DFT results

## wurtzite AlSb [P63mc]
revPBE+D3(BJ) results
volume of the unit cell: 113.9 Å³
number of atoms in the cell: 4

## Sc3TaO7 [C222_1]
PBE results
volume of the conventional unit cell: 527.2 Å³
number of formula units Z: 4
volume per atom: 11.98 Å³

## CoNiAsSb [P3m1]
PBEsol results
conventional cell volume: 60.42 Å³
number of formula units Z: 1

## LaGeBr [P-3m1]
r2SCAN+rVV10 results
volume of the unit cell (Z = 2): 175.4 Å³